Calculated properties

BaAl2Te4 (space group P4/nbm), I on Te's site, in the growth that favours it most by r²SCAN+rVV10 with HSE06 band edges (remark: further charges may be stable) -> formation energy with the Fermi level at midgap 0.57 eV
alpha-Si3N4 (space group P31c), Si on N's site, site 2a at 0 0 0.29, in the growth that favours it most by r²SCAN with HSE06 band edges (remark: further charges may be stable) -> formation energy with the Fermi level at midgap 5.27 eV
diamond cubic Si (space group Fd-3m), N on Si's site, in the growth that favours it most by r²SCAN with HSE06 band edges (remark: further charges may be stable) -> formation energy with the Fermi level at midgap 3.70 eV
Ag2 Ca1 O4 (space group I4$_{1}$/a, No. 88), Nd at the Ca position, in equilibrium with the phases into which the crystal would decompose by r²SCAN with HSE06 band edges (remark: further charges may be stable) -> formation energy with the Fermi level at midgap -0.92 eV
Bi4 Hf3 Ni4 (space group I$\bar{4}$2m, No. 121), Sb at the Bi position, site 4e at 0 0 0.27, in the growth that favours it most by r²SCAN with HSE06 band edges -> formation energy with the Fermi level at midgap -0.06 eV
Cs2 Te3 (space group Cmc2$_{1}$, No. 36), Sb at the Te position, site 4a at 0 0.28 0.65, in the growth that favours it most by r²SCAN+rVV10 with HSE06 band edges -> formation energy with the Fermi level at midgap 0.47 eV
ordered ZnSe$_{0.75}$S$_{0.25}$ (space group P$\bar{4}$3m, No. 215), Zn monovacancy, in the growth that favours it most by r²SCAN with HSE06 band edges (remark: further charges may be stable) -> formation energy with the Fermi level at midgap 1.09 eV
ordered Mg$_{0.25}$Cd$_{0.75}$Se (space group P$\bar{4}$3m, No. 215), Se monovacancy, in the growth that favours it most by r²SCAN+rVV10 with HSE06 band edges -> formation energy with the Fermi level at midgap 1.55 eV